Simulation summary

Ti2PtAl (P3m1), on the lattice of Ti2CuAl by DFT (PBEsol) (remark: doubtful) => average v$_F$ 2.726 10⁵ m/s
breithauptite (NiSb) (P6$_3$/mmc, hexagonal), at a pressure of 10 GPa by DFT (PBEsol) (remark: doubtful) => average v$_F$ 6.677 10⁵ m/s
Cu3Au-type TiPt$_3$ by r2SCAN meta-GGA => average v$_F$ 2.952 10⁵ m/s, free-carrier plasma energy averaged over all directions 2.539 eV, product of resistivity and electron mean free path, averaged over directions 35.79 10⁻¹⁶ Ω m²
L12 YAl3 (Pm-3m) by r2SCAN meta-GGA => average v$_F$ 8.705 10⁵ m/s, Voigt–Reuss–Hill shear modulus 68.78 GPa, VRH Young's modulus 160.9 GPa, single-crystal elastic constant C11 170.7 GPa, single-crystal elastic constant C12 36.43 GPa, single-crystal elastic constant C44 69.90 GPa